Q: What does PBEsol give for Ti2AlN [R-3m]?
A: The conventional cell volume (hexagonal axes, 12 atoms) is 155.7 Å³ and the volume per atom is 12.98 Å³.

Q: What does r2SCAN give for MgCd3Zn2O6 [P3m1]?
A: The conventional cell volume is 167.4 Å³ and the number of formula units Z is 1.

Task: estimate the r2SCAN result for Sr2MgMn2P2O2 [R-3m].
Answer: conventional cell volume (hexagonal axes, Z = 3) 547.6 Å³

Task: estimate the r2SCAN result for VMoFe2 [P4/mmm].
Answer: conventional cell volume 52.88 Å³, number of atoms in the cell 4 and volume per atom 13.22 Å³

Task: estimate the PET-OMat-S (machine-learned potential) result for YCu2Sb [P6_3/mmc].
Answer: conventional cell volume 152.4 Å³ and number of formula units Z 2

Task: estimate the r2SCAN result for Zr2MnPt [P4/mmm].
Answer: conventional cell volume 74.36 Å³ and number of formula units Z 1

Task: estimate the r2SCAN+rVV10 result for Ru3AlNi2 [P3m1].
Answer: conventional cell volume 75.42 Å³, number of atoms in the cell 6 and volume per atom 12.57 Å³

Task: estimate the r2SCAN+rVV10 result for Hg2InF8 [C2/m].
Answer: conventional cell volume 324.3 Å³ and number of atoms in the cell 22